Calculated properties

r²SCAN run on Y2TiNi4Ge3 [P-4m2] finished: N(E_F) = 0.55 per eV per atom
r²SCAN run on ZrNbRu2Si2 [Pm] finished: N(E_F) = 0.54 per eV per atom